[DFT (r2SCAN)] baria (BaO) (P63/m): minimum optical phonon frequency ω_min at the Γ point (imaginary modes negative) = 36.76 1/cm, orientation-averaged linear thermal expansion coefficient αL(300 K) = 0.608 ppm/°C, macroscopic Grüneisen parameter at 300 K = 0.053, CP(T = 300 K) = 45.78 J/(mol K), standard entropy at 298.15 K = 71.08 J/(mol K) [experiment: BaO (Fm-3m): heat capacity 11.34 cal/(mol K) (298 K); BaO (cubic, Fm-3m): linear thermal expansion coefficient 17.8 10⁻⁶/K; BaO (phase not stated): standard entropy 16.8 cal/(mol K) (298 K, nonstoichiometric phase); BaO (rock salt, Fm-3m): Grüneisen parameter 1.631 (298 K)]
[PBEsol+DMFT] NiCo4 (Immm): Sommerfeld coefficient γ = 78.15 mJ/(mol K²)